First-principles data

1. Hf3Zr2VN6 in P3m1, (0001)-plane biaxial strain: -1%: HLE17 electronic DOS in a window of about ±0.4 eV centered on the Fermi energy 0.476 states/eV per atom
2. Ni2Pt6Ga in C2/m: r2SCAN 44 component of the elastic stiffness tensor in Voigt notation 105 GPa, 55 component of the elastic stiffness tensor in Voigt notation 67.6 GPa, 66 component of the elastic stiffness tensor in Voigt notation 100 GPa, 15 component of the elastic stiffness tensor in Voigt notation 13.4 GPa, 25 component of the elastic stiffness tensor in Voigt notation 5.1 GPa, 35 component of the elastic stiffness tensor in Voigt notation -21.1 GPa
3. SrPbSO6 in P312: PBEsol lowest zone-center optical phonon frequency (negative if imaginary) 66.27 cm-1, average high-frequency dielectric constant 4.283, static refractive index n(0) averaged over directions 2.070
4. ScCu4Cd in F-43m, (110)-plane biaxial strain: +1.2%: PET-MAD-S 1.6 (machine-learned potential) V/N 14.4 Å³/atom
5. YbNi2Si2 in I4/mmm: r2SCAN density 7.851 g/cm3, average nearest-neighbor distance 2.430 angstrom, maximum first-shell Yb–neighbour separation r_max 3.089 angstrom
6. CaCoRuSi2 in Cmme: r2SCAN net spin moment 0.00 Bohr magnetons per atom
7. Fr2NbBr5Cl in I4mm: HSE06 calculated E_g (direct) 1.51 eV
8. ZrTiSbAs in P-6m2: r2SCAN V_zz at the Zr nucleus -1.74 ×10²¹ V/m², η_Q(Zr) 0.00, Zr NQCC (absolute value) 7.39 MHz, highest-frequency Zr NQR line 2.22 MHz, V_zz at the Ti nucleus -1.49 ×10²¹ V/m², η_Q(Ti) 0.00
9. MgPdSn in P-62m: r2SCAN energy width ΔE of the hyperbolic window 0.00 eV, average interband ε₂ between 800 and 2500 nm 42
10. ZrVPt6 in P4/mmm: r2SCAN imaginary part of the interband dielectric function at 0.5 eV 35, imaginary part of the interband dielectric function at 0.75 eV 35, imaginary part of the interband dielectric function at 1 eV 31, imaginary part of the interband dielectric function at 1.25 eV 27, imaginary part of the interband dielectric function at 1.5 eV 32, imaginary part of the interband dielectric function at 2 eV 37
11. Tl3NdAc2Te6 in C2/m: r²SCAN+rVV10 (remark: 4f levels left out) ΔE_hull 20 meV/atom, density 7.12 g/cm3, E_form (SOC) -1.255 eV/atom
12. CaGa2VO6 in C2/c: r²SCAN+U V/N 13.0 Å³/atom
13. Cr6CuPt in Pm-3, 1 + 1 superlattice: OFR2 (remark: doubtful: it includes the strain energy of another functional's geometry) formation energy per atom 0.14 eV/atom
14. WPt5 in R32: SevenNet-0 (machine-learned potential) lowest zone-center optical phonon frequency (negative if imaginary) 45.12 cm-1
15. BeCdGe2As4 in I-4, (100) surface, terminated by a half layer of As, with As beneath: r2SCAN surface energy σ 0.61 J/m²
16. germanium, point defect Pb_Ge, at the allowed chemical potentials that minimize its formation energy: r²SCAN with HSE06 band edges formation energy with the Fermi level at midgap 0.93 eV
17. Tl2MgCoF6 in Fm-3m: r²SCAN+U largest local spin moment inside an integration sphere 2.68 Bohr magnetons
18. LaRuOsSi2 in I-4m2: r2SCAN net spin moment 0.00 Bohr magnetons per atom
19. MgZnGeO4 in P4122, T = 600 K: r2SCAN median mean free path of heat carriers 50 nm, median v_g of heat-carrying phonons 4.0 km s⁻¹, median lifetime of heat-carrying phonons 10 ps
20. MgZr2Zn2 in P4/mbm: r2SCAN formation energy per atom -0.23 eV/atom
21. Zr3CuAu2Ga3Sn3 in P-1, -2% biaxial strain in the (010) plane: PET-MAD-S 1.6 (machine-learned potential) lowest zone-center optical phonon frequency (negative if imaginary) 32.77 cm-1
22. SnAs4Te7 in P-3m1: HSE06 calculated E_g (direct) 0.46 eV, calculated SOC-corrected band gap 0.14 eV, calculated min. direct gap (incl. SOC) 0.28 eV
23. Zr4Si3Sb5 in P-4m2: r2SCAN L* 78, a* coordinate in CIELAB color space -3, CIELAB b* 0.00, C* (CIELAB color) 3
24. C24H26N2O2Si2 in P-1: r²SCAN+rVV10 average partial charge on nitrogen by Bader partitioning -1.21 e, average partial charge on silicon by Bader partitioning 2.96 e, average partial charge on carbon by Bader partitioning -0.10 e, average partial charge on oxygen by Bader partitioning -1.12 e
25. ScCu3Zn2 in P63/mmc: r2SCAN closest Cu–Zn contact distance 2.46 angstrom, closest Sc–Cu contact distance 2.74 angstrom
26. TiNb2C2 in R-3m: LDA electronic DOS in a window of about ±0.2 eV centered on the Fermi energy 0.300 states/eV per atom
27. Ni2Sc2O7 in Fd-3m, T = 600 K: r²SCAN+U phonon frequency at which cumulative κ_lat reaches 50% of the total 87 cm-1, phonon frequency at which cumulative κ_lat reaches 90% of the total 340 cm-1
28. Ag2AuVS4 in I-42m: HSE06 calculated E_g (direct) 1.29 eV, calculated SOC-corrected band gap 0.35 eV, calculated min. direct gap (incl. SOC) 1.20 eV
29. AgScSnTe3 in Cmcm: r²SCAN+rVV10 closest Ag–Te contact distance 2.73 angstrom, closest Sc–Te contact distance 2.98 angstrom, closest Sn–Te contact distance 3.23 angstrom
30. hexagonal sodium antimonide in P63/mmc: r²SCAN and r²SCAN+rVV10 highest LO frequency of the IR-active modes 209 cm-1
31. enargite Cu3AsS4: HSE06 Young's modulus 88.1 GPa, rigidity modulus 34 GPa, bulk modulus B 73 GPa, universal elastic anisotropy factor 0.26 [measured: Cu3AsS4 (phase not stated): Young's modulus 132 GPa (298 K), shear modulus 47.5 GPa (298 K, ultrasound)]
32. LiZrAsO5 in C2/c: r2SCAN V/N 13.4 Å³/atom